Computed values

Compound; Symmetry; Case; Functional; Remark; Result; measured
InB3O6; C2, no. 5; -; r²SCAN; -; "electron effective mass at 10° from the c axis 0.56 mₑ; electron effective mass at 10° from the normal to the bc plane 0.64 mₑ; electron effective mass me* along the b direction 0.68 mₑ"; -
Ti4CN3; Pm-3m, no. 221; -; r²SCAN; -; "orientation-averaged linear expansion coefficient α(300 K) 7.1 ×10⁻⁶ K⁻¹; average linear CTE (300–1000 K) 8.7 ×10⁻⁶ K⁻¹; mean linear CTE at 300 K (full QHA) 7.4 ×10⁻⁶ K⁻¹; electronic part of the thermal expansion 0.1 ×10⁻⁶ K⁻¹; average Gruneisen parameter at 300 K 1.89; isochoric temperature derivative of pressure at 300 K 6.0 MPa/K"; -
GaRh2La; Pmmn, no. 59; -; r²SCAN; -; "number of electrons in occupied 4s states per Ga atom 1.2; occupied Ga 4s band centre relative to EF -7.08 eV; number of electrons in occupied 4p states per Ga atom 2.1; occupied Ga 4p band centre relative to EF -3.06 eV"; -
Rb2MgBr2Cl2; I4/mmm; -; PBEsol; -; "elastic tensor component C13 10.27 GPa; elastic tensor component C33 35.84 GPa; elastic tensor component C44 5.20 GPa; ν_VRH 0.296; longitudinal sound speed in the polycrystalline material 3.170 km/s; transverse acoustic velocity vT in polycrystalline form 1.706 km/s"; -
Sn2Ga3RhLa3; P-62m, no. 189; -; r²SCAN; -; "number of electrons in occupied 5p states per Sn atom 2.7; occupied Sn 5p band centre relative to EF -2.05 eV"; -
MnZnSrF6; P312, no. 149; -; r2SCAN+U; without LO-TO splitting; highest phonon wavenumber at q = 0 (without LO–TO splitting) 436 cm-1; -
θ-Al2O3; C2/m; (100) surface, 11.5 Å film; HSE06@PBE; -; surface IP 8.25 eV; -
ZrDy3Cs3S8; R-3m, no. 166; -; r2SCAN+rVV10; -; "effective mass of electrons in the (001) plane 0.56 mₑ; c-axis electron effective mass 0.90 mₑ"; -
ZnK3H5(110) slab; I4/mcm, no. 140; terminated by K over 2 H, from the bulk band edges; HSE06; -; surface IP 4.26 eV; -
BaIrP; P213; -; r²SCAN; -; "temperature coefficient of resistance (TCR) at 300 K 0.38 % per K; electrical resistivity at 77 K 8.1 uOhm cm; ρ_wire (8 nm, 300 K, best of three axes) 95 uOhm cm; current-weighted carrier mean free path ℓ (300 K) 7.1 nm; Drude relaxation time at 300 K 15 fs; electronic thermal conductivity κe at 300 K estimated using the Wiedemann-Franz law 13 W/(m·K)"; -
CuC2NH5I; P-1; -; HSE06+D3; -; "calculated Eg^dir 3.73 eV; density ρ 3.47 g cm⁻³; energy above the convex hull of competing phases 158 meV atom⁻¹"; -
lanthanum carbide; C2/m, no. 12; -; r²SCAN; -; formation energy from the elements -0.39 eV per atom; LaC2 (I4/mmm): formation enthalpy = -17 kcal/mol, or -0.246 eV/atom (298 K)